Compound, Symmetry, Method, Result
PdMo2V3, No. 123, r²SCAN with spin–orbit coupling, Mo orbital magnetic moment (spin quantization axis along c) -0.004 μ_B; Pd orbital magnetic moment (spin quantization axis along c) 0.005 μ_B; molybdenum orbital moment m_orb for S ∥ a -0.004 μ_B; palladium orbital moment m_orb for S ∥ a 0.000 μ_B
Pt2Ni9Co, No. 123, r²SCAN with spin–orbit coupling, Co orbital magnetic moment (spin quantization axis along c) 0.065 μ_B; Co orbital moment for magnetization along [110] 0.072 μ_B
CuPt2Co, No. 47, r²SCAN with spin–orbit coupling, platinum orbital moment m_orb for S ∥ a 0.054 μ_B
Al2Ir2NiCrZr2, No. 115, r²SCAN with spin–orbit coupling, nickel orbital moment m_orb for S ∥ a 0.029 μ_B
CrLaO3, No. 62, r²SCAN with spin–orbit coupling, μ_orb of Cr (spins ∥ b) -0.023 μ_B
CoSc3, No. 63, r²SCAN with spin–orbit coupling, Co orbital magnetic moment (spin quantization axis along c) 0.040 μ_B
Co6Hf3Si2, No. 229, r²SCAN with spin–orbit coupling, hafnium orbital moment m_orb for S ∥ a -0.016 μ_B; cobalt orbital moment m_orb for S ∥ a 0.053 μ_B
RhCo2ScC, No. 123, r²SCAN with spin–orbit coupling, cobalt orbital moment m_orb for S ∥ a 0.041 μ_B
CoMn3, No. 63, r²SCAN with spin–orbit coupling, μ_orb of Co (spins ∥ b) 0.047 μ_B; Co orbital magnetic moment (spin quantization axis along c) 0.046 μ_B
Mn2CoGa, Imm2, r²SCAN with spin–orbit coupling, cobalt orbital moment m_orb for S ∥ a 0.056 μ_B; μ_orb of Co (spins ∥ b) 0.050 μ_B
VTiBa2S6, No. 164, r²SCAN with spin–orbit coupling, vanadium orbital moment m_orb for S ∥ a -0.016 μ_B; orbital contribution to the V magnetic moment with spins oriented along [0.50 1 0.15] -0.017 μ_B
NiPd3Pt12, P4/mmm, r²SCAN with spin–orbit coupling, Ni orbital magnetic moment (spin quantization axis along c) -0.018 μ_B; nickel orbital moment m_orb for S ∥ a -0.033 μ_B
NbCrSi, Pnma, r²SCAN with spin–orbit coupling, Nb orbital magnetic moment (spin quantization axis along c) -0.004 μ_B; niobium orbital moment m_orb for S ∥ a -0.002 μ_B
CrO2F4, No. 2, r²SCAN with spin–orbit coupling, orbital contribution to the Cr magnetic moment with spins oriented along [1 0.67 0.21] -0.031 μ_B
AlRhCoZr, No. 216, r²SCAN with spin–orbit coupling, Co orbital magnetic moment (spin quantization axis along c) 0.042 μ_B; cobalt orbital moment m_orb for S ∥ a 0.042 μ_B; rhodium orbital moment m_orb for S ∥ a 0.004 μ_B
VAsO4, No. 14, r²SCAN with spin–orbit coupling, μ_orb of V (spins ∥ b) -0.040 μ_B
Co7Mn2Hf3, No. 166, r²SCAN with spin–orbit coupling, Mn orbital magnetic moment (spin quantization axis along c) 0.003 μ_B
Al4PdFe3, No. 10, r²SCAN with spin–orbit coupling, μ_orb of Pd (spins ∥ b) 0.004 μ_B
TaMnFe, Imma, r²SCAN with spin–orbit coupling, μ_orb of Fe (spins ∥ b) 0.061 μ_B; Fe orbital magnetic moment (spin quantization axis along c) 0.047 μ_B
ZnCo3Nb2, No. 194, r²SCAN with spin–orbit coupling, Nb orbital magnetic moment (spin quantization axis along c) -0.010 μ_B; Co orbital magnetic moment (spin quantization axis along c) 0.074 μ_B; cobalt orbital moment m_orb for S ∥ a 0.085 μ_B
MnTa2Si3, No. 194, r²SCAN with spin–orbit coupling, Mn orbital magnetic moment (spin quantization axis along c) 0.079 μ_B
MoCrO4F, No. 129, r²SCAN with spin–orbit coupling, Cr orbital moment for magnetization along [110] -0.034 μ_B
Ni14FeV, No. 123, r²SCAN with spin–orbit coupling, vanadium orbital moment m_orb for S ∥ a -0.012 μ_B
CrRb3F6, No. 225, r²SCAN with spin–orbit coupling, chromium orbital moment m_orb for S ∥ a -0.026 μ_B
AlV2Nb, No. 225, r²SCAN with spin–orbit coupling, vanadium orbital moment m_orb for S ∥ a -0.027 μ_B
PtNi2Cr, No. 119, r²SCAN with spin–orbit coupling, chromium orbital moment m_orb for S ∥ a 0.040 μ_B
Ti2FeCo, P4/mmm, r²SCAN with spin–orbit coupling, Co orbital magnetic moment (spin quantization axis along c) 0.040 μ_B; cobalt orbital moment m_orb for S ∥ a 0.041 μ_B
KTiVF6, C2/c, r²SCAN with spin–orbit coupling, Ti orbital moment for magnetization along [1 0 −2] -0.006 μ_B; V orbital moment for magnetization along [1 0 −2] -0.028 μ_B; orbital contribution to the Ti magnetic moment with spins oriented along [1 0 0.12] -0.020 μ_B; orbital contribution to the V magnetic moment with spins oriented along [1 0 0.12] -0.026 μ_B
RuCoMnGe, No. 216, r²SCAN with spin–orbit coupling, Ru orbital moment for magnetization along [1 −1 1] -0.006 μ_B; Ge orbital moment for magnetization along [1 −1 1] -0.002 μ_B; Co orbital moment for magnetization along [110] 0.036 μ_B
Mn3PtTe8, R-3m, r²SCAN with spin–orbit coupling, manganese orbital moment m_orb for S ∥ a 0.046 μ_B
IrCoZr2, No. 38, r²SCAN with spin–orbit coupling, Co orbital magnetic moment (spin quantization axis along c) 0.064 μ_B; Ir orbital magnetic moment (spin quantization axis along c) 0.023 μ_B
AgFe2Hf3, No. 123, r²SCAN with spin–orbit coupling, Fe orbital magnetic moment (spin quantization axis along c) 0.032 μ_B